Task: estimate the r²SCAN+rVV10 result for PtSnSeS2 [C2/m] (-2.25% biaxial strain in the (010) plane).
Answer: lowest ω_opt(Γ) (< 0 if imaginary) 31.32 cm-1

Task: estimate the HSE06+D3(BJ) result for TaReS3Se [P3m1].
Answer: lowest ω_opt(Γ) (< 0 if imaginary) 30.47 cm-1

Q: What does WC give for Ba2Ca2As2O [I4/mmm, no. 139]?
A: The lowest ω_opt(Γ) (< 0 if imaginary) is 69.37 cm-1.

Task: estimate the DFT-PBEsol result for Ga2NAs [P-4m2, no. 115] (cell parameters taken from Ga2NP).
Answer: lowest ω_opt(Γ) (< 0 if imaginary) 47.36 cm-1

Q: What does DFT-r2SCAN give for Rh3PtGa2 [P2/m, no. 10] (+1% (001) biaxial strain)?
A: The lowest ω_opt(Γ) (< 0 if imaginary) is 63.76 cm-1.

Q: What does PET-OMat-S (machine-learned potential) give for Ca2LaNi [P4mm, no. 99]?
A: The lowest ω_opt(Γ) (< 0 if imaginary) is 58.03 cm-1.

Task: estimate the DFT-PBEsol result for CoB [Pnma].
Answer: lowest ω_opt(Γ) (< 0 if imaginary) 207.1 cm-1

Q: What does DFT-PBEsol give for ZnPt2In [Pmm2, no. 25] (+1% (010) biaxial strain, out-of-plane dimension fixed)?
A: The lowest ω_opt(Γ) (< 0 if imaginary) is 49.05 cm-1.